lithium dysprosium antimonide (Li$_3$DySb$_2$) (P$\bar{3}$m1, #164), vacancy on the Sb sublattice ($\mathrm{V_{Sb}}$), Δμ at the growth limit of lowest defect ΔH$_f$
functional: r2SCAN with HSE06 band edges
remark: further charges may be stable
energy of formation for net charge +2 with the electron chemical potential at the VBM: 1.29 eV
energy of formation for net charge +1 with the electron chemical potential at the VBM: 0.70 eV
energy of formation for net charge 0 with the electron chemical potential at the VBM: 0.81 eV

BeZnGe2As4 (I-4), Tm on Zn's site, in the growth that favours it most
functional: r2SCAN with HSE06 band edges
remark: further charges may be stable
energy of formation for net charge +1 with the electron chemical potential at the VBM: 2.13 eV
energy of formation for net charge -1 with the electron chemical potential at the VBM: 4.80 eV

Sc2SeS2 (Immm), S vacancy, in the growth that favours it most
functional: r2SCAN with HSE06 band edges
remark: further charges may be stable
energy of formation for net charge +2 with the electron chemical potential at the VBM: -1.12 eV
energy of formation for net charge +1 with the electron chemical potential at the VBM: 0.43 eV
energy of formation for net charge 0 with the electron chemical potential at the VBM: 2.35 eV

Sn$_2$O(SO$_4$) (P$\bar{4}$2$_1$c, #114), substitutional Li on the Sn site ($\mathrm{Li_{Sn}}$), Wyckoff 8e, fractional coordinates (0.02, 0.29, 0.76), defect formation energy minimized over allowed chemical potentials
functional: r2SCAN with HSE06 band edges
energy of formation for net charge +1 with the electron chemical potential at the VBM: -0.71 eV
energy of formation for net charge -1 with the electron chemical potential at the VBM: 1.64 eV

HoTaO4 (C2/c), F on O's site, site 8f at 0.16 0.29 0.66, in the growth that favours it most
functional: r2SCAN with HSE06 band edges
energy of formation for net charge +1 with the electron chemical potential at the VBM: -3.42 eV
energy of formation for net charge 0 with the electron chemical potential at the VBM: 0.96 eV
energy of formation for net charge -1 with the electron chemical potential at the VBM: 6.33 eV

Y$_2$(CN$_2$)$_3$ (R$\bar{3}$c, #167), substitutional S on the N site ($\mathrm{S_{N}}$), assuming phase equilibrium with the bulk decomposition products
functional: r2SCAN with HSE06 band edges
energy of formation for net charge +1 with the electron chemical potential at the VBM: 0.19 eV
energy of formation for net charge 0 with the electron chemical potential at the VBM: 3.48 eV
energy of formation for net charge -1 with the electron chemical potential at the VBM: 6.32 eV
energy of formation for net charge -2 with the electron chemical potential at the VBM: 11.08 eV
energy of formation for net charge -3 with the electron chemical potential at the VBM: 16.75 eV

potassium bismuth fluoride (KBi$_4$F$_{13}$) (I$\bar{4}$, #82), substitutional Ba on the K site ($\mathrm{Ba_{K}}$), Δμ at the growth limit of lowest defect ΔH$_f$
functional: r2SCAN with HSE06 band edges
energy of formation for net charge +1 with the electron chemical potential at the VBM: -4.13 eV
energy of formation for net charge -1 with the electron chemical potential at the VBM: 7.14 eV

Sr$_6$SeS$_5$ (C2/m, #12), S self-interstitial ($\mathrm{S_{i}}$), Δμ at the growth limit of lowest defect ΔH$_f$
functional: r2SCAN+rVV10 with HSE06 band edges
energy of formation for net charge +2 with the electron chemical potential at the VBM: 1.29 eV
energy of formation for net charge +1 with the electron chemical potential at the VBM: 1.26 eV
energy of formation for net charge 0 with the electron chemical potential at the VBM: 1.59 eV
energy of formation for net charge -1 with the electron chemical potential at the VBM: 5.23 eV
energy of formation for net charge -2 with the electron chemical potential at the VBM: 7.98 eV